Computed values

With r²SCAN, we obtain for HfPtAu in P4/mmm an average partial charge on hafnium by Bader partitioning of 1.94 e, an average partial charge on platinum by Bader partitioning of -1.05 e and an average partial charge on gold by Bader partitioning of -0.89 e.

Calculations on Ac$_2$CdTcO$_6$ in C2/m with r²SCAN yield a magnetic moment per atom of 0.00 μB per atom.

Calculations on rutile zinc(II) fluoride in P4$_2$/mnm with PBE+D3 yield an enthalpy of formation of -2.28 eV per atom. In experiments on ZnF2 (P42/mnm), the formation enthalpy is -764 kJ/mol (tetragonal).

With a learned potential, at 300 K with vibrations, on a structure that the potential relaxed and DFT didn't, we obtain for V$_3$Cr$_2$B$_6$ in Cmmm a volume at 300 K from a machine-learned potential including vibrational effects of 8.50 Å³ per atom.

Calculations on Na$_4$P$_2$Se$_6$ in Cmce with r²SCAN+rVV10 yield a computed dE_g^dir/d ln V of 1.01 eV and an incompressibility K of 21.0 GPa.

Calculations on YScInN$_3$ in P3m1 (-2.25% biaxial strain in the (10-10) plane, other dimensions held) with r²SCAN yield a computed VBM–CBM gap of 1.50 eV.

Calculations on Na$_2$Al$_2$P$_2$S in C2/m with GGA-PBEsol yield an enthalpy of formation of -0.72 eV per atom.

With r²SCAN, we obtain for Y3Ag3Ge2Si in P-62m a CIE 1976 lightness of 74, a color coordinate a* of 0.00, a CIELAB b* (+ yellow, − blue) of -1 and a C* (CIELAB color) of 1.